Computed values

| formula | space group | functional | result |
|---|---|---|---|
| Lu2Mo4O15 | P21/c | DFT (r2SCAN) | electrons per atom (filled shells, O 2p) 4.7; band centre from the valence band top (filled shells, O 2p) -1.93 eV |
| Ag<sub>3</sub>Au<sub>2</sub>La<sub>3</sub> | P-62m | DFT (r2SCAN) | electrons per atom (filled shells, Au 5d) 9.5; band centre from the Fermi level (filled shells, Au 5d) -5.20 eV |
| Cu<sub>2</sub>F<sub>5</sub> | C2/c | hybrid DFT (HSE06) | theoretical band gap 1.16 eV |
| Ge<sub>3</sub>Ir<sub>4</sub>Sr<sub>2</sub>Ta | P-4m2 | DFT (r2SCAN) | unscreened plasma energy of free electrons 2.61 eV; least unscreened plasma energy over polarisations 1.09 eV; lowest plasmon 15.21 eV; sunlight absorbed by an opaque piece 51 %; daylight through a 10 nm film 36 %; width of hyperbolic range 0.00 eV |